DFT results

Ca$_3$NiMnO$_6$ (R$\bar{3}$c), -3.6% biaxial strain in the (11-20) plane
functional: DFT (PBEsol)
remark: not the ground state; doubtful: two programs disagree under PBEsol
median optical transition energy: 5.880 eV

Cu2CdGeS2Te2 (P1)
functional: DFT (PBEsol)
median optical transition energy: 2.754 eV